Computed values

Within PBEsol+DMFT, TiVN(100) surface (P4/nmm) (6.0 Å film) is found to have a Sommerfeld coefficient γ of 7.287 mJ/(mol K²). NiS2 (P-3m1) was studied in PBEsol+DMFT, where its Sommerfeld coefficient γ equals 3.459 mJ/(mol K²). Within PBEsol+DMFT, SrZrPd2(110) surface (P4/mmm) (4.8 Å film) is found to have a Sommerfeld coefficient γ of 6.568 mJ/(mol K²). Within PET-MAD, harmonic, on a structure that the potential relaxed and DFT didn't, KAlBi (C2/m) is found to have an edge ratio ν_high/ν_low of the lowest-lying vibrational band gap predicted by an ML potential (1 for a gapless spectrum) of 1.15, a vibrational zero-point energy calculated with a machine learning force field of 24.7 meV atom⁻¹ and a vibrational entropy at 298 K by a learned potential of 125.7 J/(mol K). Within r²SCAN+U+rVV10, Ag2CuCl6 (P21/c) is found to have an energy above the hull (EAH) of 1 meV atom⁻¹, a density of states at the Fermi energy of 0.05 per eV per atom, a band value of the electronic specific heat coefficient of 1.17 mJ/(mol K²) and a density of 4.04 g/cm^3. Within r2SCAN meta-GGA, Y3MgSc3Se8 (R-3m) is found to have an energy above the hull (EAH) of 24 meV atom⁻¹, an atomization energy per atom of 5.02 eV atom⁻¹, a density of states at the Fermi energy of 0.29 per eV per atom, a band value of the electronic specific heat coefficient of 10.2 mJ/(mol K²) and a density of 5.03 g/cm^3. Within r2SCAN meta-GGA, FeSi64 (P-43m) is found to have an isochoric heat capacity CV at T = 50 K of 143 J/(mol K), an isochoric heat capacity CV at T = 100 K of 481 J/(mol K), an isochoric heat capacity CV at T = 200 K of 1020 J/(mol K), an isochoric heat capacity CV at T = 298 K of 1287 J/(mol K), an isochoric heat capacity CV at T = 600 K of 1528 J/(mol K) and an isochoric heat capacity CV at T = 1000 K of 1586 J/(mol K). YCu9Ag2 (R-3m) was studied in r2SCAN meta-GGA, where its energy above the hull (EAH) equals 30 meV atom⁻¹, its atomization energy per atom equals 3.82 eV atom⁻¹, its density of states at the Fermi energy equals 0.40 per eV per atom, its band value of the electronic specific heat coefficient equals 11.2 mJ/(mol K²) and its density equals 8.70 g/cm^3. cubic NbCo2Sn was studied in PBEsol+DMFT, where its Sommerfeld coefficient γ equals 31.864 mJ/(mol K²). Within PBEsol+DMFT, SrCr2C2 (I4/mmm) (+1% biaxial strain in the (001) plane) is found to have a Sommerfeld coefficient γ of 21.450 mJ/(mol K²). BaSrAu2Ga2 (P-3m1) was studied in r2SCAN meta-GGA, where its energy above the hull (EAH) equals 56 meV atom⁻¹, its atomization energy per atom equals 3.40 eV atom⁻¹, its density of states at the Fermi energy equals 0.81 per eV per atom, its band value of the electronic specific heat coefficient equals 11.52 mJ/(mol K²), its density equals 7.83 g/cm^3 and its DFT+SOC formation energy equals -0.690 eV atom⁻¹. Co3B (Cmcm) was studied in r2SCAN meta-GGA, where its energy above the hull (EAH) equals 44 meV atom⁻¹, its atomization energy per atom equals 5.19 eV atom⁻¹, its density of states at the Fermi energy equals 0.80 per eV per atom, its band value of the electronic specific heat coefficient equals 7.48 mJ/(mol K²) and its density equals 8.48 g/cm^3. In experiments on Co3B (Pnma), the Sommerfeld coefficient is 21.148 mJ/(mol K²). In experiments on Co3B (orthorhombic, Pnma), the density is 8.13 g/cm³.